Simulation summary

Compound  Space group  Functional  Result
Ca2AgBiSe4  P2/m  AM05  unit cell volume (8 atoms) 203.2 Å³; volume per atom 25.40 Å³
GdSi  Pnma  LAK  conventional cell volume 182.2 Å³; number of formula units Z 4